Computed values

MACE-MPA-0 (machine-learned potential) gives zirconium palladium platinum silicide (Zr₂PdPt₃Si₄) in C222 a unit cell volume (20 atoms) of 318.0 Å³.